Computed values

[DFT-HSE06] Br6CaLaRb in P-31c, no. 163: calculated smallest direct gap = 5.80 eV, calculated band gap in the presence of spin-orbit coupling = 5.64 eV, calculated direct band gap with SOC = 5.71 eV
[DFT-HSE06] C12H12F6N2O4Si in P21/c, no. 14: calculated smallest direct gap = 4.68 eV, calculated band gap in the presence of spin-orbit coupling = 4.56 eV
[DFT-HSE06] ClSSb in Pnma, no. 62: calculated smallest direct gap = 2.51 eV, calculated band gap in the presence of spin-orbit coupling = 2.21 eV, calculated direct band gap with SOC = 2.40 eV
[r2SCAN+rVV10] Ba2PtSe in P4/mmm, no. 123: calculated smallest direct gap = 1.53 eV, calculated band gap in the presence of spin-orbit coupling = 1.33 eV
[DFT-HSE06] Br8Ca3Sn in R-3m, no. 166: calculated smallest direct gap = 3.27 eV, calculated band gap in the presence of spin-orbit coupling = 2.99 eV, calculated direct band gap with SOC = 3.19 eV
[DFT-HSE06] Ti3O4 in Fmm2: calculated smallest direct gap = 0.86 eV
[DFT-HSE06] NASICON-type As3NaO12Ti2: calculated smallest direct gap = 4.33 eV, calculated band gap in the presence of spin-orbit coupling = 4.33 eV
[DFT-HSE06] Na4NiO6Te in P-1, no. 2: calculated smallest direct gap = 3.92 eV, calculated band gap in the presence of spin-orbit coupling = 3.86 eV
[DFT-r2SCAN] Ag25Bi3O18 in P-3: calculated smallest direct gap = 0.43 eV, calculated band gap in the presence of spin-orbit coupling = 0.38 eV
[DFT-HSE06] Ta7O16(BO3) in Pm: calculated smallest direct gap = 4.21 eV, volumetric mass density = 7.20 g cm⁻³, decomposition energy (negative if stable) = 38 meV atom⁻¹
[DFT-HSE06] Bi3Mo2O12Y in C2/c, no. 15: calculated smallest direct gap = 3.97 eV, calculated band gap in the presence of spin-orbit coupling = 3.75 eV, calculated direct band gap with SOC = 3.78 eV
[r2SCAN0] AgAlO2 in P63/mmc: calculated smallest direct gap = 5.16 eV, volumetric mass density = 6.39 g cm⁻³, decomposition energy (negative if stable) = -42 meV atom⁻¹
[r2SCAN+rVV10] ClH2HgN in Pmma, no. 51: calculated smallest direct gap = 3.05 eV, calculated band gap in the presence of spin-orbit coupling = 2.92 eV
[DFT-HSE06] CsRbSiSeS2 in C2/m: calculated smallest direct gap = 3.70 eV, calculated band gap in the presence of spin-orbit coupling = 3.59 eV
[r2SCAN+U] alpha-quartz-type FeO4P: calculated smallest direct gap = 3.01 eV
[r2SCAN+rVV10] AsCsCuRb in P21/m, no. 11: calculated smallest direct gap = 1.13 eV
[GW (G0W0 from r2SCAN)] calcium ferrite-type MgAl2O4 in Pnma: calculated smallest direct gap = 8.73 eV, quasi-particle pole strength at the valence band top = 0.82, QP renormalization factor Z_CBM = 0.86
[DFT-HSE06] Cr2MnO24P6V3 in P1, no. 1: calculated smallest direct gap = 1.60 eV
[r2SCAN+rVV10] YAu3S3 in Fddd: calculated smallest direct gap = 1.39 eV
[DFT-HSE06] Bi2Rb8Se in Immm, no. 71: calculated smallest direct gap = 0.66 eV, calculated band gap in the presence of spin-orbit coupling = 0.22 eV, calculated direct band gap with SOC = 0.33 eV
[r2SCAN+rVV10] Cl6Na2Np in P42/mnm, no. 136: calculated smallest direct gap = 1.80 eV, calculated band gap in the presence of spin-orbit coupling = 1.66 eV
[DFT-HSE06] Cs2MgTe2 in Ibam, no. 72: calculated smallest direct gap = 3.38 eV, calculated band gap in the presence of spin-orbit coupling = 3.08 eV, calculated direct band gap with SOC = 3.18 eV
[DFT-r2SCAN] K2O12SnTe3 in R-3m, no. 166: calculated smallest direct gap = 2.06 eV, calculated band gap in the presence of spin-orbit coupling = 1.83 eV
[r2SCAN+rVV10] Hf2K3NaSe6 in C2/m, no. 12: calculated smallest direct gap = 2.35 eV, calculated band gap in the presence of spin-orbit coupling = 1.96 eV